| compound | symmetry | method | result |
|---|---|---|---|
| brownmillerite-type Ca2Al2O5 | - | MACE-MPA-0+D3(BJ) (machine-learned potential) | conventional cell volume 409.8 Å³; number of formula units Z 4 |
| Ni2HfTiO6 | R3 | r2SCAN meta-GGA | unit-cell volume (hexagonal axes) 317.3 Å³; number of atoms in the cell 30 |
| MgHgS2 | P3m1 | DFT-LDA | unit cell volume 278.4 Å³; number of formula units Z 3; volume per atom 23.20 Å³ |
| L21 NbRu2Al | - | r2SCAN meta-GGA | unit cell volume (Z = 4) 233.1 Å³ |
| C9H6N2O | P-1 | r2SCAN+rVV10 | cell volume V 762.5 Å³; number of formula units Z 4; volume per atom 10.59 Å³ |
| rhombohedral Sn2GeSi | R3m, No. 160 | MACE-MPA-0 (machine-learned potential) | unit-cell volume (hexagonal axes, 12 atoms) 339.2 Å³; volume per atom 28.27 Å³ |
| monoclinic SiSn | C2/m, No. 12 | PET-MAD-S 1.6 (machine-learned potential) | unit-cell volume 437.3 Å³; number of formula units Z 8 |
| tetragonal YNbO4 | I41/a | r2SCAN+D3(BJ) | unit cell volume 293.6 Å³; number of formula units Z 4; volume per atom 12.23 Å³ |
| trigonal BAl2P2Sb | P3m1, No. 156 | DFT (PBEsol) | unit cell volume (Z = 1) 118.6 Å³ |
| tetragonal CuInO2 | P4mm, No. 99 | DFT (PBE) | unit-cell volume (Z = 1) 52.72 Å³; volume per atom 13.18 Å³ |
| tetragonal Ag2MgSiTe4 | I-4, No. 82 | DFT (PBEsol) | unit cell volume 485.9 Å³; number of formula units Z 2 |
| CuSi | P63/mmc | OFR2 | conventional cell volume (4 atoms) 66.55 Å³ |